With r2SCAN meta-GGA, we obtain for Ho2Fe2Ge2C [C2/m] (element: H) (remark: 4f levels left out) a theoretical band gap after filling with hydrogen of 0.00 eV.